Computed values

At the BEEF-vdW level, Mg2Ni in I4/mcm shows a unit cell volume (Z = 4) of 209.1 Å³.
At the PBEsol level, RuNiAl in Cmcm shows a unit cell volume of 150.4 Å³, a number of formula units Z of 4 and a volume per atom of 12.54 Å³.
At the r2SCAN level, Cu<sub>2</sub>MgO<sub>4</sub> in I4<sub>1</sub>/amd, tetragonal shows a unit cell volume (28 atoms) of 314.7 Å³ and a volume per atom of 11.24 Å³.
According to LAK, Co<sub>2</sub>RuSi in Fm-3m, cubic (remark: doubtful) has a unit cell volume of 200.7 Å³ and a number of formula units Z of 4.
According to revTPSS, CdCl2-type cobalt(II) chloride (remark: it relaxed far from the starting structure) has a volume of the conventional unit cell (hexagonal axes) of 232.7 Å³ and a number of atoms in the cell of 9.
According to SevenNet-0+D3(BJ) (machine-learned potential), Sc<sub>2</sub>GaAlO<sub>6</sub> in R3, rhombohedral has a unit-cell volume (hexagonal axes) of 309.7 Å³ and a number of formula units Z of 3.
At the PBEsol level, MoMn<sub>2</sub>Al in P4/mmm, tetragonal shows a unit-cell volume of 49.89 Å³, a number of formula units Z of 1 and a volume per atom of 12.47 Å³.
According to PBE, tetragonal WSi2 in I4/mmm has a conventional cell volume (6 atoms) of 82.06 Å³.
According to LDA, Sb<sub>2</sub>Se<sub>2</sub>Te in R-3m, rhombohedral has a volume of the unit cell (hexagonal axes, Z = 3) of 407.0 Å³.
At the r2SCAN level, Cr3Co in Pm-3n shows a cell volume (8 atoms) of 88.68 Å³.
At the SevenNet-l3i5 (machine-learned potential) level, Al<sub>4</sub>CN<sub>2</sub>Se in I-42m, tetragonal shows a cell volume of 211.5 Å³ and a number of formula units Z of 2.
At the PBEsol level, CdZn<sub>3</sub>S<sub>4</sub> in Cm, monoclinic shows a unit-cell volume of 328.2 Å³ and a number of atoms in the cell of 16.